Computed values

## ThSiO4(110)/CdP2(010) junction
r²SCAN+rVV10 results
work per unit area to separate the interface into two free surfaces: 0.552 J m-2
minimum interfacial distance: 1.72 Å
dipole potential step across the interface: -0.0545 eV

## C6H14N4O6Zn (P-1)
DFT-HSE06 results
computed VBM–CBM gap: 6.57 eV

## SiTe (Cmc2_1)
HSE06 + SOC results
intrinsic Seebeck coefficient at 600 K: -372 μV K⁻¹
intrinsic Seebeck coefficient at 900 K: -252 μV K⁻¹

## Ba2In2O5(010) (Pmm2), outermost layer a half layer of InO2, subsurface Ba, from the bulk band edges
DFT-HSE06 results
surface electron affinity: 4.26 eV

## KTlCoCl4 (P2_1/m)
DFT-HSE06 results
computed VBM–CBM gap: 4.27 eV

## cubic Y2O3 (Ia-3), Ge on Y's site next to a vacancy of Y
PBE0 results
remark: Ge_Y–v_Y(-4) may not be converged
pairing energy (positive if bound) for Ge_{Y}′ + V_{Y}′′′ -> (Ge_{Y}–V_{Y})′′′′: -0.48 eV

## SnGeSe2 (Pm), +1.5% [010] uniaxial strain, lateral dimensions fixed
SCAN results
computed VBM–CBM gap: 0.98 eV

## AuSbO2 (P2_1/m)
DFT-PBEsol results
S-wave velocity of the polycrystalline material: 1.294 km s⁻¹
elastic-constant Debye temperature T_D: 172.7 K